First-principles data

## Be₃O₄Sr (P6̄2c, hexagonal), gallium dopant on a beryllium site, 4f site at (1/3, 2/3, 0.57)
r²SCAN with HSE06 band edges results
transition level above valence band (+1/-1): 4.40 eV
transition level below conduction band (+1/-1): 1.32 eV

## Cs3B6H12Se4Br (P63mc), Si on B's site, site 6c at 0.44 0.56 0.67
r²SCAN with HSE06 band edges results
transition level above valence band (+1/-1): 3.15 eV
transition level below conduction band (+1/-1): 2.47 eV

## double perovskite barium yttrium tantalate (Fm3̄m, cubic), hydrogen at an interstitial site
DFT-HSE06 results
remark: The perfect crystal gains by a distortion that a defect or a carrier set off in another calculation, so it is probably unstable at 0 K, and these numbers are for the undistorted form
transition level above valence band (+1/-1): 3.95 eV
transition level below conduction band (+1/-1): 1.01 eV

## orthorhombic silicon diphosphide (Pbam, orthorhombic), phosphorus monovacancy, Wyckoff position 4g (0.17, 0.3, 0)
DD-RSH-CAM results
remark: further charges may be stable
transition level above valence band (+1/0): 0.57 eV
transition level below conduction band (+1/0): 1.38 eV
transition level above valence band (0/-1): 1.15 eV
transition level below conduction band (0/-1): 0.79 eV

## BiRhS (P213), Br on S's site
DD-RSH-CAM results
remark: further charges may be stable
transition level above valence band (+1/0): 0.76 eV
transition level below conduction band (+1/0): 0.00 eV

## ordered Hf₀.₅Zr₀.₅O₂ (Pc, monoclinic), complex of an yttrium dopant on a hafnium site and a magnesium dopant on a hafnium site, long-range-ordered alloy
DFT-HSE06 results
remark: Mg_Hf–Y_Hf can rearrange into a lower defect
transition level above valence band (0/-1): 0.90 eV
transition level below conduction band (0/-1): 4.68 eV

## CuAu-ordered GaAlN2 (P-4m2), C on N's site
DFT-HSE06 results
transition level above valence band (+1/0): 0.48 eV
transition level below conduction band (+1/0): 3.69 eV
transition level above valence band (0/-1): 1.33 eV
transition level below conduction band (0/-1): 2.84 eV

## InF3 (R-3c), Zn on In's site
DFT-HSE06 results
remark: further charges may be stable
transition level above valence band (0/-1): 1.67 eV
transition level below conduction band (0/-1): 4.78 eV

## Ge₃Mg₂O₈ (C2/m, monoclinic), germanium on the magnesium site
r²SCAN with HSE06 band edges results
remark: further charges may be stable
transition level above valence band (+2/0): 3.59 eV
transition level below conduction band (+2/0): 1.73 eV

## stannite copper cadmium germanium selenide (I4̄2m, tetragonal), thulium dopant on a cadmium site
DFT-HSE06 results
remark: 4f levels left out
transition level above valence band (+1/0): 0.85 eV
transition level below conduction band (+1/0): 0.00 eV

## CuAu-I Ga₀.₅Al₀.₅As, arsenic on the gallium site
r²SCAN with HSE06 band edges results
transition level above valence band (+2/+1): 0.38 eV
transition level below conduction band (+2/+1): 1.46 eV
transition level above valence band (+1/0): 0.82 eV
transition level below conduction band (+1/0): 1.03 eV

## FO₅SeSrV (Pbca, orthorhombic), oxygen monovacancy, 8c position, (x, y, z) = (0.13, 0.61, 0.39)
r²SCAN with HSE06 band edges results
remark: further charges may be stable
transition level above valence band (+2/+1): 2.11 eV
transition level below conduction band (+2/+1): 2.38 eV
transition level above valence band (+1/0): 2.44 eV
transition level below conduction band (+1/0): 2.05 eV

## YSc3O6 (Ia-3), Mn on Sc's site
r²SCAN with HSE06 band edges results
remark: further charges may be stable
transition level above valence band (+2/+1): 0.55 eV
transition level below conduction band (+2/+1): 4.87 eV
transition level above valence band (+1/0): 2.19 eV
transition level below conduction band (+1/0): 3.22 eV
transition level above valence band (0/-1): 2.89 eV
transition level below conduction band (0/-1): 2.52 eV

## 4H-carborundum, complex of silicon on the carbon site and a gallium dopant on a silicon site
DFT-HSE06 results
remark: Ga_Si–Si_C(+5) can rearrange into a lower defect; Ga_Si–Si_C(+5) may not be converged; Ga_Si–Si_C(+1) can rearrange into a lower defect; Ga_Si–Si_C can rearrange into a lower defect
transition level above valence band (+5/+1): 0.03 eV
transition level below conduction band (+5/+1): 3.11 eV

## Rb2Se2 (P-62m), O on Se's site, site 2e at 0 0 0.3
r²SCAN+rVV10 with HSE06 band edges results
transition level above valence band (+1/0): 0.60 eV
transition level below conduction band (+1/0): 1.27 eV
transition level above valence band (0/-2): 1.83 eV
transition level below conduction band (0/-2): 0.04 eV

## Cu₃GaIn₂Se₆ (C2, monoclinic), tin dopant on an indium site, Wyckoff position 2b at (0, 0.75, 0.5)
r²SCAN with HSE06 band edges results
transition level above valence band (+1/0): 0.94 eV
transition level below conduction band (+1/0): 0.01 eV

## ordered GaSb₀.₅P₀.₅ (I4̄2d, tetragonal), phosphorus on the gallium site
r²SCAN with HSE06 band edges results
transition level above valence band (-1/-2): 1.37 eV
transition level below conduction band (-1/-2): 0.23 eV

## Bi₂OS₂ (P4/nmm, tetragonal), sulfur monovacancy, 2c position, (x, y, z) = (0.25, 0.25, 0.81)
DFT-HSE06 results
remark: further charges may be stable
transition level above valence band (+2/+1): 1.28 eV
transition level below conduction band (+2/+1): 0.00 eV
transition level above valence band (+1/0): 1.28 eV
transition level below conduction band (+1/0): 0.00 eV

## BeO (P42/mnm), F on O's site
r²SCAN with HSE06 band edges results
transition level above valence band (+1/-1): 7.43 eV
transition level below conduction band (+1/-1): 1.70 eV

## rutile TiO2 (P42/mnm), Si on Ti's site
DFT-HSE06 results
transition level above valence band (+2/0): 0.60 eV
transition level below conduction band (+2/0): 2.81 eV

## wurtzite GaN (P63mc), Cd on Ga's site next to Li on Ga's site
DFT-HSE06 results
remark: the host may rearrange around Cd_Ga–Li_Ga(0)
transition level above valence band (0/-2): 1.12 eV
transition level below conduction band (0/-2): 2.08 eV

## Al2TeSe2 (I41md), interstitial Se
r²SCAN+rVV10 with HSE06 band edges results
transition level above valence band (+1/0): 0.34 eV
transition level below conduction band (+1/0): 2.94 eV
transition level above valence band (-1/-2): 2.59 eV
transition level below conduction band (-1/-2): 0.69 eV

## Bi₂O₆Sr (P3̄1m, trigonal), fluorine dopant on an oxygen site
DFT-HSE06 results
remark: further charges may be stable
transition level above valence band (+1/-1): 2.69 eV
transition level below conduction band (+1/-1): 0.08 eV

## LiNbO3-type magnesium metastannate, aluminum dopant on a magnesium site
DFT-HSE06 results
transition level above valence band (+1/0): 4.10 eV
transition level below conduction band (+1/0): 0.04 eV

## Bi₂INdO₄ (P4/mmm, tetragonal), neodymium monovacancy
DD-RSH-CAM results
remark: further charges may be stable; 4f levels left out
transition level above valence band (+3/+2): 0.07 eV
transition level below conduction band (+3/+2): 2.38 eV
transition level above valence band (+2/+1): 0.11 eV
transition level below conduction band (+2/+1): 2.34 eV
transition level above valence band (+1/-3): 0.81 eV
transition level below conduction band (+1/-3): 1.64 eV

## BaBi₂O₆ (P3̄1m, trigonal), tin dopant on a bismuth site
r²SCAN with HSE06 band edges results
transition level above valence band (0/-1): 1.48 eV
transition level below conduction band (0/-1): 1.34 eV

## Bi₃InSe₈Sn₂ (C2/m, monoclinic), promethium dopant on a tin site
r²SCAN+rVV10 with HSE06 band edges results
remark: 4f levels left out
transition level above valence band (+1/0): 0.65 eV
transition level below conduction band (+1/0): 0.00 eV

## ordered Mg₀.₂₅Zn₀.₇₅S (P4̄3m, cubic), lithium dopant on a magnesium site
r²SCAN with HSE06 band edges results
transition level above valence band (0/-1): 0.58 eV
transition level below conduction band (0/-1): 2.99 eV

## m-zirconium oxide, complex of an oxygen monovacancy and a titanium dopant on a zirconium site
PBE0 results
transition level above valence band (+3/+2): 0.61 eV
transition level above valence band (+2/+1): 3.55 eV
transition level above valence band (+1/0): 4.56 eV
transition level above valence band (0/-1): 4.80 eV

## KZn4P3 (R-3m), interstitial Zn
DFT-HSE06 results
remark: further charges may be stable
transition level above valence band (+2/0): 0.76 eV
transition level below conduction band (+2/0): 0.44 eV

## zinc blende Si₀.₅Ge₀.₅, complex of a germanium monovacancy and a boron dopant on a germanium site, long-range-ordered alloy
DFT-r2SCAN results
remark: B_Ge–v_Ge(-1) can rearrange into a lower defect; B_Ge–v_Ge(-2) can rearrange into a lower defect
transition level above valence band (-1/-2): 0.47 eV

## chalcopyrite silver aluminium telluride, fluorine dopant on a tellurium site
DFT-HSE06 results
transition level above valence band (+1/-1): 1.17 eV
transition level below conduction band (+1/-1): 0.95 eV